DFT results

At the r²SCAN level, orthorhombic Y₂Pt₂Sn (Cmmm, No. 65) shows a unit-cell volume of 225.2 Å³, a number of atoms in the cell of 10 and a volume per atom of 22.52 Å³.
According to r²SCAN, trigonal Ba₃Bi₂TeO₉ (P3̄c1, No. 165) has a unit-cell volume (Z = 2) of 495.3 Å³.
According to r²SCAN+rVV10, tetragonal Rh₂ZnIn₅ (P4₂/m, No. 84) has a unit-cell volume (16 atoms) of 338.5 Å³.
According to optB88-vdW, monoclinic TiSn₃S₅Se₃ (Pm, No. 6) has a unit-cell volume of 287.6 Å³ and a number of atoms in the cell of 12.
At the r²SCAN-L level, tetragonal BaCaAg₂Te₂F₂ (P4mm, No. 99) shows a unit-cell volume of 184.1 Å³ and a number of formula units Z of 1.
According to PBEsol, orthorhombic Ag₃TeSe₄ (Imma, No. 74) has a unit-cell volume (Z = 4) of 679.0 Å³ and a volume per atom of 21.22 Å³.
At the LDA level, orthorhombic RbNaH₂I₄ (I222, No. 23) shows a unit-cell volume (16 atoms) of 506.1 Å³.
According to r²SCAN, Co32Si15B (Pm) has a unit-cell volume of 497.8 Å³ and a number of atoms in the cell of 48.